First-principles data

La1 Sn1 Yb1 (space group I4/mmm) | r2SCAN meta-GGA | bare Drude plasma energy: 1.20 eV | unscreened plasma energy (minimum over polarisation directions): 1.14 eV | lowest plasmon frequency: 12.13 eV | solar absorptance of an opaque sample: 51 % | light transmittance τ_v of a 10 nm layer: 31 % | hyperbolic window width: 0.00 eV
ZrFeAl4 (space group Pmma) | r2SCAN meta-GGA | product of resistivity and electron mean free path along the least favourable axis: 53.6 ×10⁻¹⁶ Ω m²
F6 Ru1 Sr1 (space group P-1) | r2SCAN meta-GGA | root-mean-square displacement of Sr along one axis at 0 K: 0.046 angstrom | root-mean-square displacement of Ru along one axis at 0 K: 0.035 angstrom | root-mean-square displacement of F along one axis at 0 K: 0.066 angstrom
Nb2Ru3Ge2 (space group R3m), electrons | r2SCAN+SOC (remark: The undoped crystal's own electrons and holes change the coefficient by 10 μV/K or more up to 10¹⁸ per cm³ at 300 K, up to 10¹⁹ at 600 K and up to 10²⁰ at 900 K, and the second set's often at heavier doping and lower temperature too. Those values hang on the gap, and on giving electrons and holes the same relaxation time. HSE06 gives these bands a gap of 0.69 eV) | Seebeck coefficient S at T = 300 K and doping concentration 1e+18 cm⁻³: -431 μV K⁻¹ | Seebeck coefficient S at T = 300 K and doping concentration 1e+19 cm⁻³: -254 μV K⁻¹ | Seebeck coefficient S at T = 300 K and doping concentration 1e+20 cm⁻³: -94 μV K⁻¹ | Seebeck coefficient S at T = 300 K and doping concentration 1e+21 cm⁻³: -22 μV K⁻¹